Simulation summary

crystal  space group  theory  remark  result
RbLiY$_{2}$Ge$_{2}$S$_{6}$  P2$_{1}$/m  r2SCAN+rVV10  -  bulk modulus 27 GPa
barium palladium bismuth antimonide (Ba$_{4}$PdBi$_{2}$Sb$_{2}$)  C2/m  r2SCAN+rVV10  -  hole mass (along b) 0.16 m_e; hole mass (at 24° from the normal to the ab plane) 0.42 m_e; hole mass (at 9° from [10−1]) 0.80 m_e
NaSb(PO$_{4}$)$_{2}$  C2/m  r²SCAN  -  distance to the next valence band 0.46 eV
Tb2TiO5  Pnma  HSE06  4f levels left out  theoretical band gap 5.20 eV